DFT results

* Cr2Si(1 1 2) surface [I4/mcm]: DFT (r2SCAN) surface formation energy 1.64 J/m²
* NiIrO4 [Cmmm], (010) surface, ending in O over NiIrO2: DFT (r2SCAN) surface formation energy 0.77 J/m²
* MnFeSi2O6(0 1 0) surface [C2/c], top layer a half-occupied layer of Fe, then 2 O: r2SCAN+U surface formation energy 0.88 J/m²
* FeCoSi2(1 0 -1) surface [P2_1]: DFT (r2SCAN) surface formation energy 2.23 J/m²
* half-Heusler titanium cobalt antimonide(1 1 0) surface, top layer TiCoSb, then TiCoSb: DFT (r2SCAN) surface formation energy 1.92 J/m²
* GeSb3O6(0 1 1) surface [P2_1]: DFT (r2SCAN) surface formation energy 0.23 J/m²
* Ca3Al2P4 [C2/c], (100) surface: r2SCAN+rVV10 surface formation energy 0.89 J/m²
* MgPt7Ge2(1 1 6) surface [I4/mmm], top layer 2 Pt, then Ge: DFT (r2SCAN) surface formation energy 1.43 J/m²
* HfNb6Mo2 [C2/m], (100) surface, 9.8 Å film: hybrid DFT (HSE06) (remark: doubtful: it includes the strain energy of another functional's geometry) surface formation energy 2.95 J/m²
* Sc6Au5Ag [Cmmm], (010) surface, 21.5 Å film: HSEsol (remark: doubtful: it includes the strain energy of another functional's geometry) surface formation energy 1.33 J/m²
* beta-NaFeO2-type lithium thioindate(1 0 0) surface, 13.8 Å thick layer: r2SCAN+D3(BJ)-ATM surface formation energy 0.67 J/m²
* ThHf2Fe9 [P63/mmc], (10-11) surface: DFT (r2SCAN) surface formation energy 2.33 J/m²
* LaIr2Ge2(1 1 1) surface [P4/nmm]: r2SCAN+rVV10 surface formation energy 1.69 J/m²
* LaPdGa(1 0 1) surface [Pnma], top layer La, then Pd, La and Ga: DFT (r2SCAN) surface formation energy 0.89 J/m²
* Ag2Zn8Ga(0 0 1) surface [C2/m], 6.3 Å thick layer: hybrid DFT (HSE06) (remark: doubtful: it includes the strain energy of another functional's geometry) surface formation energy 0.92 J/m²
* Ba2As2S5(1 0 0) surface [Pca2_1], top layer S (out of AsS), then As (out of AsS), S, S, Ba2S, As2S, S, Ba2S, S, S, AsS, AsS, S, S, Ba2S, S, As2S, Ba2S, S, S, AsS, AsS and S: r2SCAN+rVV10 surface formation energy 0.55 J/m²
* Be2PdO3(2 0 3) surface [P4_2/mmc]: DFT (r2SCAN) (remark: may be polar) surface formation energy 1.43 J/m²
* NdCu4Ag [F-43m], (111) surface: r2SCAN+rVV10 surface formation energy 1.62 J/m²
* Pb3Zr2TiO9(01-11) surface [P3m1]: DFT (r2SCAN) (remark: perhaps lowered by a distortion) surface formation energy 0.99 J/m²
* MgRuCoSi(1 1 0) surface [F-43m], 12.3 Å thick layer: DFT-PBEsol surface formation energy 1.93 J/m²
* BaTeO3 [P21/m], (001) surface: DFT (r2SCAN) surface formation energy 0.21 J/m²
* Cs3BiTe3 [C2/c], (110) surface: r2SCAN+rVV10 surface formation energy 0.18 J/m²
* Ba23HgSb8(BO3)8(1 1 2) surface [Cm]: DFT (r2SCAN) surface formation energy 0.60 J/m²
* strontium lanthanum aluminate(1 0 0) surface [I4mm]: DFT (r2SCAN) surface formation energy 1.39 J/m²
* HfZr3N4 [P3m1], (10-10) surface: DFT (r2SCAN) surface formation energy 2.01 J/m²
* RhTaO4 [Cmmm], (010) surface: DFT (r2SCAN) surface formation energy 0.94 J/m²
* SrNiSn2(1 1 0) surface [Cmcm], spin-restricted: r2SCAN+rVV10 surface formation energy 0.90 J/m²
* ZrRh2(1 0 0) surface [Pnma], 11.1 Å thick layer: hybrid DFT (HSE06) (remark: doubtful: it includes the strain energy of another functional's geometry) surface formation energy 2.17 J/m²
* Ba2Cu(PO4)2(1 0 0) surface [C2/m], top layer a half-occupied layer of Cu, then O: DFT (r2SCAN) surface formation energy 0.67 J/m²
* CaV4O9 [P4/n], (001) surface, ending in Ca over 4 O and 4 V: r2SCAN+U surface formation energy 0.52 J/m²
* Ge2Te2S(1 3 0) surface [Cmc2_1]: r2SCAN+rVV10 surface formation energy 0.31 J/m²
* Sc2Ni3Si(0001) surface [P6_3/mmc], spin-restricted: DFT (r2SCAN) surface formation energy 1.95 J/m²